Simulation summary

At the r2SCAN level, Nb4Ru4Ir (I4/mmm) shows an E_above_hull of 78 meV atom⁻¹, a crystal binding energy relative to isolated atoms of 6.74 eV/atom, a DOS at E_F of 0.61 per eV per atom, a bare linear specific-heat coefficient γ_b of 12.87 mJ/(mol K²), a mass per unit volume of 11.43 g/cm3 and an E_form (SOC) of -0.296 eV/atom.
According to r2SCAN, Pd8AuSn6 (R-3) has an E_above_hull of 75 meV atom⁻¹, a crystal binding energy relative to isolated atoms of 4.12 eV/atom, a DOS at E_F of 0.37 per eV per atom, a bare linear specific-heat coefficient γ_b of 13.2 mJ/(mol K²), a mass per unit volume of 10.09 g/cm3 and an E_form (SOC) of -0.398 eV/atom.
According to a learned potential, harmonic, on a structure that the potential relaxed and DFT didn't, Sr6Mg2Cd13As14 (P-3) (element: Cd) has an upper-to-lower edge frequency ratio of the lowest phonon band gap (machine-learning potential, 1 if no gap) of 1.23, a MLIP zero-point energy E_ZPE of 23.7 meV atom⁻¹, a vibrational entropy at 298 K from a machine-learning potential of 1421 J/(mol K), a MLIP-predicted mean cadmium phonon frequency of 94 cm-1 and a √⟨u²⟩ per Cartesian direction for Cd at T = 298 K (machine-learned force field) of 0.125 Å.
According to r2SCAN, Sc6RuRh5 (Cmmm) has an E_above_hull of 0.0 meV atom⁻¹, a crystal binding energy relative to isolated atoms of 5.82 eV/atom, a DOS at E_F of 0.24 per eV per atom, a bare linear specific-heat coefficient γ_b of 6.7 mJ/(mol K²) and a mass per unit volume of 7.44 g/cm3.
At the PBEsol+DMFT level, orthorhombic NiFe5Mn2 (Imm2, #44) shows a coefficient of the T-linear term in the electronic heat capacity of 51.232 mJ/(mol K²).
At the PBEsol+DMFT level, trigonal Pt4NbSe8Te2 (P3m1, #156) (pressurized to 0.5 GPa) shows a coefficient of the T-linear term in the electronic heat capacity of 15.57 mJ/(mol K²).
According to r2SCAN, orthorhombic AuCs3Si4 (Pmmn, #59) has a C_V,m at 50 K of 98.4 J/(mol K), a C_V,m at 100 K of 136.8 J/(mol K), a C_V,m at 200 K of 172.8 J/(mol K), a C_V,m at 298 K of 185.6 J/(mol K), a C_V,m at 600 K of 196.0 J/(mol K) and a C_V,m at 1000 K of 198.4 J/(mol K).
According to r2SCAN+rVV10, Ag4HgCl8 (P-1) has an E_above_hull of 45 meV atom⁻¹, a crystal binding energy relative to isolated atoms of 2.48 eV/atom, a DOS at E_F of 0.40 per eV per atom, a bare linear specific-heat coefficient γ_b of 12.3 mJ/(mol K²), a mass per unit volume of 4.76 g/cm3 and an E_form (SOC) of -0.639 eV/atom.